DFT results

Sc2Ta (C2/m, #12) by DFT-r2SCAN → reflectance at 450 nm 56 %, reflectance at 550 nm 59 %, reflectance at 633 nm 58 %, reflectance at 650 nm 58 %
RhPd2Al3 (P-3m1, #164) by DFT-r2SCAN → reflectance at 450 nm 30 %, reflectance at 550 nm 40 %, reflectance at 633 nm 59 %, reflectance at 650 nm 62 %
FePt4Ag (P4/mmm, #123) by DFT-r2SCAN → reflectance at 450 nm 65 %, reflectance at 550 nm 69 %, reflectance at 633 nm 70 %, reflectance at 650 nm 70 %
Hf2NiGe2 (C2/m, #12) by DFT-r2SCAN → reflectance at 450 nm 44 %, reflectance at 550 nm 50 %, reflectance at 633 nm 50 %, reflectance at 650 nm 50 %
Pt3CuBe2 (P4/mmm, #123) by DFT-r2SCAN → reflectance at 450 nm 58 %, reflectance at 550 nm 55 %, reflectance at 633 nm 55 %, reflectance at 650 nm 55 %
SrNiAuGa2 (P4/nmm, #129) by DFT-r2SCAN → reflectance at 450 nm 58 %, reflectance at 550 nm 60 %, reflectance at 633 nm 69 %, reflectance at 650 nm 69 %
VFeBeGa (F-43m, #216) by DFT-r2SCAN → reflectance at 450 nm 52 %, reflectance at 550 nm 54 %, reflectance at 633 nm 51 %, reflectance at 650 nm 52 %
RhPt4Cu3 (I4/mmm, #139) by DFT-r2SCAN → reflectance at 450 nm 67 %, reflectance at 550 nm 71 %, reflectance at 633 nm 73 %, reflectance at 650 nm 73 %